tetragonal Cu₂Te₂O₅Cl₂ [P4̄]
functional: PBEsol+DMFT
remark: not the ground state
maximum PM-phase persistent d-shell moment: 0.846 Bohr magnetons
max. instantaneous d moment: 0.932 Bohr magnetons

a-Si–N–O (36.4 at.% Si, 18.2 at.% N and 45.5 at.% O), point defect H(N)
functional: HSE06
remark: this method missed its lab check in oxides; a learned potential made the glass; HSE06 spreads holes too much in silica; often inside a band
standard deviation of the vertical +1 → +2 trap level above the valence band edge, taken over sites: 0.36 eV

monoclinic TiSn₉O₂₀ [C2/m], point defect Hᵢ
functional: DD-RSH-CAM
remark: further charges may be stable
(0/+1) charge transition level above the VBM: 3.67 eV

BaCaSi [P4/nmm]
functional: HSE06 + spin-orbit coupling
intrinsic σ/τ at 300 K: 0.00037 ×10¹⁸ per Ω m s
intrinsic σ/τ at 600 K: 0.080 ×10¹⁸ per Ω m s
intrinsic σ/τ at 900 K: 0.60 ×10¹⁸ per Ω m s